P42/mnm SnO2(100) on Cmce KO(110)
functional: r2SCAN+rVV10 with HSE06 band edges
VBO (SnO2 relative to KO): -2.63 eV
CBO (SnO2 relative to KO): -4.01 eV

LiH (100) [Fm-3m] grown on RuS2 (100) [Pa-3]
functional: r2SCAN+rVV10 with HSE06 band edges
VBO (LiH relative to RuS2): -0.35 eV
CBO (LiH relative to RuS2): 1.86 eV